Formula	Symmetry	Functional	Computed minimum vertical gap between the valence and conduction bands [eV]
hexagonal Mg₃HfO₅	P6₃/mmc	r²SCAN	3.08